| compound | theory | result |
|---|---|---|
| Cu2GeS3 (010) covered by PdCoO2 (0001) | r2SCAN+rVV10 | closest atomic contact across the interface 2.24 angstrom; dipole potential step across the interface -0.53 eV |
| NbP (001) covered by cubic TaN (100) | r2SCAN+rVV10 | closest atomic contact across the interface 2.15 angstrom |